Calculated properties

| crystal | space group | system | lab value | theory | remark | result |
|---|---|---|---|---|---|---|
| MgAgAs-type PtErSb(311) | - | outermost layer half a plane of Er, subsurface Pt, from the bulk band edges | - | HSE06 hybrid DFT | 4f levels left out | surface ionization energy 3.5 eV |
| Sc4Ba3O9 | R-3m | K substituting for Ba, on the 6c site with fractional coordinates (0, 0, 0.42) | - | r²SCAN with HSE06 band edges | further charges may be stable | zero-phonon line energy E_ZPL for capture of an electron by the defect with charge 0 4.38 eV; reorganization energy for electron capture by the q = 0 defect 1.27 eV; mean energy of the phonons coupled to electron capture by a center of charge 0 56 meV; lower limit of the Huang-Rhys parameter for electron capture at q = 0 22.7; classical activation energy for non-radiative electron capture by a centre of charge 0 1.89 eV; emission maximum assuming radiative electron capture by a center of charge 0 3.10 eV |
| BaNb4O6(001)/CuGaTe2(110) | - | - | - | r²SCAN+rVV10 with HSE06 band edges | this method failed a lab check: a barrier's change between two metals on one substrate | Schottky barrier to the conduction band 0.567 eV; Schottky barrier to the valence band 0.632 eV |
| PrP3O9·3H2O | P-6 | - | density 2.988 g/cm³ (calculated from measured unit cell, X-ray) | r2SCAN meta-GGA | 4f levels left out | E_hull 30 meV/atom; mass density 3.03 g/cm^3 |